With PET-MAD-S 1.6 (machine-learned potential), we obtain for C54 TiSi<sub>2</sub> [Fddd, no. 70] a cell volume of 332.4 Å³, a number of formula units Z of 8 and a volume per atom of 13.85 Å³.